NiAs-type NbS by DFT-HSE06 => conventional cell volume 60.99 Å³, number of formula units Z 2
cubic Ce2CoZrO6 in Fm-3m by MACE-MPA-0 (machine-learned potential) => conventional cell volume (40 atoms) 525.6 Å³, volume per atom 13.14 Å³
trigonal CaCd2As2 in P-3m1 by DFT-PBE => conventional cell volume 123.4 Å³, number of formula units Z 1
tetragonal MgZn4Se5 in I-4 by DFT-HSE06 => conventional cell volume 475.8 Å³, number of formula units Z 2